Computed values

HSE06 run on Zr2Zn (space group No. 139) finished: unit-cell volume = 123.5 Å³, number of atoms in the cell = 6
PET-MAD-S 1.6 (machine-learned potential) run on zinc-blende cadmium oxide finished: volume of the conventional unit cell (Z = 4) = 129.9 Å³
SevenNet-0 (machine-learned potential) run on MgIn (space group Pm-3m) finished: cell volume V (Z = 1) = 47.48 Å³, volume per atom = 23.74 Å³
LDA run on GaB2N2Sb (space group No. 8) finished: unit-cell volume = 217.9 Å³, number of atoms in the cell = 12